Calculated properties

- NiPdP2S2 (P21, No. 4): DFT-HSE06 calculated smallest direct gap 2.00 eV
- gallium monophosphide (GaP): DFT-HSE06 calculated smallest direct gap 2.79 eV [observed: smallest direct gap = 2.78 eV (zincblende, 300 K, at zone centre)]
- LuMgF5 (P212121, No. 19): DFT-HSE06 calculated smallest direct gap 9.17 eV
- BeCN2 (I-42d, No. 122): DFT-HSE06 calculated smallest direct gap 5.85 eV